Crystal; Symmetry; Theory; Result
AgLiTaNbO6; R3; DFT-PBE; "volume of the unit cell (hexagonal axes, Z = 3) 359.0 Å³; volume per atom 11.97 Å³"
MoPd8Pt2; P-1; DFT (r2SCAN); "unit cell volume 164.2 Å³; number of atoms in the cell 11; volume per atom 14.93 Å³"
NiMo3; Pm-3m, No. 221; SCAN; "unit cell volume 56.71 Å³; number of formula units Z 1; volume per atom 14.18 Å³"
AuCdF5; P-1, No. 2; hybrid DFT (HSE06); "cell volume V 122.7 Å³; number of atoms in the cell 7"
ordered PbZr0.5Hf0.5O3; I4/m, No. 87; SevenNet-0 (machine-learned potential); "cell volume V 287.9 Å³; number of atoms in the cell 20"
fluorite-type MgF2; Fm-3m; PET-OMAD-S (machine-learned potential); unit cell volume (Z = 4) 120.1 Å³
NiPdTe2; Immm; r2SCAN+rVV10; cell volume (8 atoms) 181.4 Å³
IrMgGe; Pnma, No. 62; DFT (r2SCAN); volume of the unit cell (Z = 4) 195.8 Å³
AlIn2Sb2As; Imm2, No. 44; DFT (r2SCAN); "unit cell volume 368.2 Å³; number of formula units Z 2"
Ni4MgCe; F-43m, No. 216; DFT (r2SCAN); unit-cell volume (Z = 4) 337.4 Å³
SiAs2Se5; P21/c, No. 14; r2SCAN+rVV10; unit cell volume (32 atoms) 860.5 Å³
Sn2AgNi5; Amm2, No. 38; DFT-PBEsol; "unit-cell volume (Z = 2) 213.1 Å³; volume per atom 13.32 Å³"
ordered Mg0.25Hg0.25Cd0.5Te; Cm, No. 8; DFT-PBEsol; "volume of the conventional unit cell 545.0 Å³; number of atoms in the cell 16"
Y4Se3O4; Amm2; PBEsol0; "cell volume 383.4 Å³; number of formula units Z 2"
Cs3HgMn2Cl9; R-3m; r2SCAN+U+rVV10; unit cell volume (hexagonal axes, Z = 3) 1266 Å³
HfTi2Ag3; P4/mmm; hybrid DFT (HSE06); "unit cell volume 106.9 Å³; number of atoms in the cell 6; volume per atom 17.81 Å³"
potassium calcium chloride (KCaCl3); R3m, No. 160; hybrid DFT (HSE06); "volume of the unit cell (hexagonal axes) 474.0 Å³; number of atoms in the cell 15"
Al2NP; P3m1; WC; "volume of the conventional unit cell 121.5 Å³; number of atoms in the cell 8; volume per atom 15.19 Å³"
Zn3AuBa2; Cm, No. 8; DFT (r2SCAN); cell volume V (12 atoms) 311.2 Å³
Ce2S2Te; P-3m1; DFT-PBEsol; "unit cell volume 135.7 Å³; number of formula units Z 1"
RuZrSi; Pnma, No. 62; DFT (LDA); "cell volume 185.7 Å³; number of atoms in the cell 12"
Ga2AlInAs2Sb2; Pm, No. 6; DFT-PBEsol; "cell volume V 216.2 Å³; number of formula units Z 1"
AuCoSi2As2; R3m, No. 160; DFT-PBE; "cell volume V (hexagonal axes, 18 atoms) 309.8 Å³; volume per atom 17.21 Å³"
PdTe2; P-3m1; DFT-PBEsol; "cell volume V 71.68 Å³; number of formula units Z 1"
Tl4OIBr; P21/m, No. 11; r2SCAN+rVV10; volume of the conventional unit cell (Z = 2) 437.9 Å³
Ru2CoSn; Fm-3m; MACE-MPA-0 (machine-learned potential); unit cell volume (16 atoms) 233.8 Å³
Cu2PtSc5; I4/mcm, No. 140; DFT (r2SCAN); "unit cell volume 621.1 Å³; number of formula units Z 4; volume per atom 19.41 Å³"
Ti2SrPbO6; P4/mmm, No. 123; DFT-PBE; "cell volume V 123.7 Å³; number of atoms in the cell 10; volume per atom 12.37 Å³"
AlHgLi2; P4/mmm, No. 123; DFT (r2SCAN); cell volume V (4 atoms) 65.20 Å³
KCo2Se2; I4/mmm; DFT-PBEsol; cell volume V (Z = 2) 188.8 Å³
Co4NbGe3; I4/mmm, No. 139; PET-OMat-S (machine-learned potential); "conventional cell volume 204.6 Å³; number of formula units Z 2; volume per atom 12.79 Å³"
Mo2Nb3; Fmmm, No. 69; SG4; "conventional cell volume 330.5 Å³; number of formula units Z 4; volume per atom 16.53 Å³"